Calculated properties

We ran r2SCAN on Rh₂Ni₂Mg₃In (Fmmm) (-1.5% biaxial strain in the (100) plane) and found that its calculated Eg is 0.00 eV.
We ran r2SCAN+rVV10 on Rb3LaPu2Se6 (C2/m) and found that its E_hull is 0.0 meV/atom, its cohesion energy is 4.44 eV/atom, its ρ is 5.80 g/cc and its formation energy with SOC is -1.896 eV/atom.